Computed values

Within r2SCAN+rVV10, changchengite (IrBiS) is found to have a magnetic moment per formula unit of 0.00 μB.
Al3Rh4Ti (No. 123) was studied in r2SCAN, where its total magnetic moment per formula unit equals 0.00 μB.
FeSrBaSbO6 (No. 216) was studied in PBEsol+SOC (remark: another spin order may be lower), where its total magnetic moment per formula unit equals 4.99 μB.
Within HISS, AlFeMn2Nb2 (No. 63) (remark: other calculations of this phase find no net moment) is found to have a net magnetic moment of 6.32 μB per formula unit.